Compound	Space group	Case	lab value	Method	Remark	Heat of formation [eV atom⁻¹]
trigonal Y2TaS5	P-3	-	-	r2SCAN+rVV10	-	-1.91
trigonal Ba3SrRu2O9	P-3m1	-	-	r²SCAN	-	-2.31
monoclinic InAl4BP6	Cm	-	-	r²SCAN	-	-0.47
Pd2InSn	P4/mmm	-	-	GGA-PBEsol	-	-0.32
B1 barium monoselenide	-	-	formation enthalpy = -1.93 eV/atom (298.15 K)	SCAN	-	-2.35
tetragonal MnMoCo6Ga4	I4/mmm	-	-	BEEF-vdW	doubtful: it includes the strain energy of another functional's geometry	-0.14
CeThN3H	P3m1	-	-	r²SCAN	-	-1.41
LaRuRhPt3	Imma	-	-	SevenNet-l3i5 (machine-learned potential)	-	-0.54
monoclinic KMgAlSb2	C2/m	-	-	r2SCAN+rVV10	-	-0.49
C12H22CdN4O14	P-1	-	-	r2SCAN+rVV10	-	-0.74
orthorhombic Mg4CoCu3	Pmm2	-	-	r²SCAN	-	0.06
rhombohedral AgCu(SO4)2	R-3	-	-	r2SCAN+U	-	-1.14
tetragonal HoNi9In2	P4/mbm	-	-	r²SCAN	-	-0.22
cubic Zr3Cu2Zn	Fd-3m	-	-	r²SCAN	-	-0.16
orthorhombic silicon(IV) oxide (SiO2)	C222	-	SiO2 (alpha quartz, P3121): formation enthalpy = -910.94 kJ/mol	r²SCAN	-	-3.01
monoclinic Ba2Pd6BiTe	C2/m	-	-	r2SCAN+rVV10	-	-0.60
cubic CaAu4As	F-43m	-	-	r²SCAN	-	-0.33
tetragonal Sc2SeSF2	P4mm	1/1 SL	-	GGA-PBEsol	-	-2.70
tetragonal AgAuAl2S4	I-4	-	-	GGA-PBEsol	-	-0.69
TlBiF4	P21/m	-	-	r²SCAN	-	-2.39
triclinic SrBiO(AsO4)	P-1	-	-	r²SCAN	-	-2.02
monoclinic CsKSnSe2S	C2/m	-	-	r2SCAN+rVV10	-	-1.10
PdNiIn4	P4/mmm	-	-	PET-OMat-S (machine-learned potential)	-	-0.26
LiCdNp2O8	C2/m	-	-	r²SCAN	-	-2.50